Simulation summary

At the r²SCAN level, Ta₂NbMn₉ (space group P1) shows a Fermi-level DOS projected onto Ta 5d orbitals (per eV per Ta atom) of 0.75, a Fermi-level DOS projected onto Nb 4d orbitals (per eV per Nb atom) of 0.84 and a Fermi-level DOS projected onto Mn 3d orbitals (per eV per Mn atom) of 0.64.
At the r²SCAN level, Y₃Mg₄Au₄ (space group Immm) shows a Fermi-level DOS projected onto Y 4d orbitals (per eV per Y atom) of 1.30 and a Fermi-level DOS projected onto Au 5d orbitals (per eV per Au atom) of 0.065.
At the r²SCAN level, Y₅Al₃ (space group I4/mcm) shows a Fermi-level DOS projected onto Y 4d orbitals (per eV per Y atom) of 0.88 and a Fermi-level DOS projected onto Al 3p orbitals (per eV per Al atom) of 0.34.
At the r²SCAN level, ScZrPSe (space group R3m) shows a Fermi-level DOS projected onto Sc 3d orbitals (per eV per Sc atom) of 0.35, a Fermi-level DOS projected onto Zr 4d orbitals (per eV per Zr atom) of 0.58, a Fermi-level DOS projected onto P 3p orbitals (per eV per P atom) of 0.030 and a Fermi-level DOS projected onto Se 4p orbitals (per eV per Se atom) of 0.039.
At the r²SCAN level, GdOsIrSi₂ (space group I4̄m2) shows a Fermi-level DOS projected onto Gd 5d orbitals (per eV per Gd atom) of 0.42, a Fermi-level DOS projected onto Gd 4f orbitals (per eV per Gd atom) of 0.042, a Fermi-level DOS projected onto Os 5d orbitals (per eV per Os atom) of 0.35, a Fermi-level DOS projected onto Ir 5d orbitals (per eV per Ir atom) of 0.20 and a Fermi-level DOS projected onto Si 3p orbitals (per eV per Si atom) of 0.12.
According to r²SCAN, CrCo₂Zn₂ (space group I4/mmm) has a Fermi-level DOS projected onto Cr 3d orbitals (per eV per Cr atom) of 0.84, a Fermi-level DOS projected onto Co 3d orbitals (per eV per Co atom) of 0.38 and a Fermi-level DOS projected onto Zn 3d orbitals (per eV per Zn atom) of 0.010.
At the r²SCAN level, Tm₂Au₂In (space group P4/mbm) shows a Fermi-level DOS projected onto Tm 5d orbitals (per eV per Tm atom) of 0.71, a Fermi-level DOS projected onto Au 5d orbitals (per eV per Au atom) of 0.063, a Fermi-level DOS projected onto In 5s orbitals (per eV per In atom) of 0.035 and a Fermi-level DOS projected onto In 5p orbitals (per eV per In atom) of 0.39.
According to r²SCAN, BaCa₂LaPd (space group P4/mmm) has a Fermi-level DOS projected onto Ba 5d orbitals (per eV per Ba atom) of 1.05, a Fermi-level DOS projected onto Ca 3d orbitals (per eV per Ca atom) of 0.35, a Fermi-level DOS projected onto La 5d orbitals (per eV per La atom) of 0.83, a Fermi-level DOS projected onto La 4f orbitals (per eV per La atom) of 0.088 and a Fermi-level DOS projected onto Pd 4d orbitals (per eV per Pd atom) of 0.064.